ZrNiGe [Pnma] (ε_[010] = +1%, uniaxial) was studied in MACE-MPA-0 (machine-learned potential), where its cell volume per atom equals 15.9 Å^3/atom.